Calculated properties

We ran r²SCAN on TaVPt14 (P4/mmm, #123) and found that its volume of the unit cell is 243.8 Å³ and its number of atoms in the cell is 16.
When CaTiF6 (Imma) is calculated with r²SCAN, the volume of the unit cell (32 atoms) is 707.5 Å³.
We ran r²SCAN on CsBaSr2Mg7Al9N16 (P1) and found that its volume of the unit cell is 455.0 Å³ and its number of formula units Z is 1.
When CaIn2SnO6 (R3, #146) is calculated with GGA-PBEsol, the volume of the unit cell (hexagonal axes) is 390.0 Å³, the number of atoms in the cell is 30 and the volume per atom is 13.00 Å³.
We ran r²SCAN on SiC3N4 (Pm) and found that its volume of the unit cell (Z = 1) is 59.59 Å³ and its volume per atom is 7.449 Å³.
When Ba3As2P4N8O6 (P-1, #2) is calculated with r²SCAN, the volume of the unit cell (Z = 1) is 315.6 Å³.
When FePdSbO5 (P-1, #2) is calculated with r2SCAN+U+rVV10, the volume of the unit cell is 544.8 Å³, the number of atoms in the cell is 48 and the volume per atom is 11.35 Å³.
When ScAsSe2Te (R3m, #160) is calculated with PBE+D3(BJ), the volume of the unit cell (hexagonal axes) is 360.3 Å³ and the number of atoms in the cell is 15.
When Sr2PbS3 (P-3m1, #164) is calculated with r2SCAN+D3(BJ), the volume of the unit cell (6 atoms) is 161.8 Å³.
When Yb3ScO6 (R-3, #148) is calculated with r²SCAN, the volume of the unit cell (hexagonal axes, 60 atoms) is 810.6 Å³ and the volume per atom is 13.51 Å³.
When silicon diselenide (Pa-3, #205) is calculated with rev-vdW-DF2, the volume of the unit cell is 237.6 Å³ and the number of formula units Z is 4.
When Mg2AsBr (P-6m2, #187) is calculated with GGA-PBEsol, the volume of the unit cell is 102.6 Å³ and the number of formula units Z is 1.